According to r2SCAN, Pt3Sn with Sb on 2 of 5 Sn sites has a ΔV/V on formation from the elements of -12.4 %, a ΔfH of -0.300 eV/atom and an E(compound) − E(competing phases) of 0.051 eV/atom.
According to r2SCAN+rVV10, Tl2TiCl6 in No. 225 has a phonon contribution to the entropy (T = 50 K) of 94.5 J/(mol K), a phonon contribution to the entropy (T = 100 K) of 184.5 J/(mol K), a phonon contribution to the entropy (T = 200 K) of 309.6 J/(mol K), a phonon contribution to the entropy (T = 298 K) of 391.5 J/(mol K), a phonon contribution to the entropy (T = 600 K) of 543.6 J/(mol K) and a phonon contribution to the entropy (T = 1000 K) of 657.0 J/(mol K).
According to r2SCAN, Zr3FeAl3Ge2 in No. 189 has an energy above the ground-state hull of 41 meV per atom, a cohesive energy (E_coh) of 5.10 eV atom⁻¹, a D(EF) of 0.46 per eV per atom, a Sommerfeld constant without mass enhancement of 9.81 mJ/(mol K²) and a crystal density of 6.03 g/cm^3.
At the r2SCAN, harmonic, at constant volume level, CaPd4Ge2 in No. 136 (element: Pd) shows a Cv (r2SCAN, harmonic, T = 298 K) of 166.6 J/(mol K).
According to r2SCAN+U+rVV10, Rb3Cr2SnBr9 in No. 164 has an energy above the ground-state hull of 42 meV per atom, a D(EF) of 0.09 per eV per atom, a Sommerfeld constant without mass enhancement of 3.3 mJ/(mol K²), a crystal density of 4.20 g/cm^3 and a ΔEf with SOC of -1.332 eV atom⁻¹.
At the r2SCAN level, CdZnGe2As4 in No. 82 shows a phonon contribution to the entropy (T = 50 K) of 37.6 J/(mol K), a phonon contribution to the entropy (T = 100 K) of 101.6 J/(mol K), a phonon contribution to the entropy (T = 200 K) of 207.2 J/(mol K), a phonon contribution to the entropy (T = 298 K) of 280.0 J/(mol K), a phonon contribution to the entropy (T = 600 K) of 415.2 J/(mol K) and a phonon contribution to the entropy (T = 1000 K) of 516.0 J/(mol K).
At the r2SCAN level, CoRh in P-6m2 shows an energy above the ground-state hull of 45 meV per atom, a cohesive energy (E_coh) of 5.07 eV atom⁻¹, a D(EF) of 0.78 per eV per atom, a Sommerfeld constant without mass enhancement of 3.66 mJ/(mol K²) and a crystal density of 10.67 g/cm^3.
At the r2SCAN level, ZrRh2Cu in No. 123 shows an energy above the ground-state hull of 0.0 meV per atom, a cohesive energy (E_coh) of 5.77 eV atom⁻¹, a D(EF) of 0.72 per eV per atom, a Sommerfeld constant without mass enhancement of 6.76 mJ/(mol K²) and a crystal density of 10.15 g/cm^3.
At the r2SCAN level, TmNi4P2 in P42/mnm shows an energy above the ground-state hull of 0.0 meV per atom, a D(EF) of 0.68 per eV per atom, a Sommerfeld constant without mass enhancement of 11.20 mJ/(mol K²) and a crystal density of 8.85 g/cm^3.
According to r2SCAN, MgAg2 in No. 63 has an energy above the ground-state hull of 13 meV per atom, a cohesive energy (E_coh) of 2.63 eV atom⁻¹, a D(EF) of 0.30 per eV per atom, a Sommerfeld constant without mass enhancement of 2.10 mJ/(mol K²) and a crystal density of 7.51 g/cm^3.
According to r2SCAN+rVV10, PtSnS3 in Pnma has an energy above the ground-state hull of 101 meV per atom, a cohesive energy (E_coh) of 4.20 eV atom⁻¹, a D(EF) of 0.07 per eV per atom, a Sommerfeld constant without mass enhancement of 0.75 mJ/(mol K²), a crystal density of 6.58 g/cm^3 and a ΔEf with SOC of -0.439 eV atom⁻¹.
At the r2SCAN+rVV10 level, TlRhUSe3 in Cmcm shows an energy above the ground-state hull of 51 meV per atom, a cohesive energy (E_coh) of 4.64 eV atom⁻¹, a D(EF) of 0.35 per eV per atom, a Sommerfeld constant without mass enhancement of 4.92 mJ/(mol K²), a crystal density of 8.81 g/cm^3 and a ΔEf with SOC of -0.909 eV atom⁻¹.
According to r2SCAN, ZrNi2Si2 in No. 129 has an energy above the ground-state hull of 11 meV per atom, a cohesive energy (E_coh) of 5.70 eV atom⁻¹, a D(EF) of 0.36 per eV per atom, a Sommerfeld constant without mass enhancement of 4.20 mJ/(mol K²) and a crystal density of 6.51 g/cm^3.
According to r2SCAN, BaPt2Zn5 in No. 71 has an energy above the ground-state hull of 51 meV per atom, a cohesive energy (E_coh) of 3.09 eV atom⁻¹, a D(EF) of 0.45 per eV per atom, a Sommerfeld constant without mass enhancement of 8.56 mJ/(mol K²), a crystal density of 8.48 g/cm^3 and a ΔEf with SOC of -0.481 eV atom⁻¹.
According to PBEsol+DMFT, TiNb3B4 in No. 8 has an electronic specific-heat coefficient γ of 5.496 mJ/(mol K²).
According to PBEsol, Mg4SSe2Te in No. 115 has a minimum optical phonon frequency ω_min at the Γ point (imaginary modes negative) of 47.08 cm-1, a ⟨ε∞⟩ of 4.899, an orientation-averaged linear thermal expansion coefficient αL(300 K) of 4.607 ppm/K, a Grüneisen parameter at 300 K of 0.453, a constant-pressure heat capacity at 300 K of 183.60 J/(mol K) and a 298.15 K entropy of 262.64 J/(mol K).